Computed values

compound; space group; method; density [g/cm³]; energy above competing phases [meV/atom]; cohesive energy [eV/atom]
Mg15Os6Sb2H36; P-3m1; r2SCAN; 5.19; 3; 3.18